DFT results

Q: What does r2SCAN+SOC give for holes in the valence band of Ba2HfSe2S2 [I4/mmm] (remark: The undoped crystal's own electrons and holes change the coefficient by 10 μV/K or more up to 10¹⁹ per cm³ at 900 K, and the second set's often at heavier doping and lower temperature too. Those values hang on the gap, and on giving electrons and holes the same relaxation time. r2SCAN usually makes a gap too narrow. HSE06 gives these bands a gap of 1.27 eV)?
A: The thermopower at 900 K for a doping level of 1e+19 cm⁻³ is 518 μV K⁻¹, the thermopower at 900 K for a doping level of 1e+20 cm⁻³ is 344 μV K⁻¹ and the thermopower at 900 K for a doping level of 1e+21 cm⁻³ is 166 μV K⁻¹.

Q: What does r2SCAN give for the indium aluminum nitride InAlN2 [R-3m] (+3.6% biaxial strain in the (0001) plane) (remark: without LO-TO splitting)?
A: The ω_max(Γ) is 590 cm-1.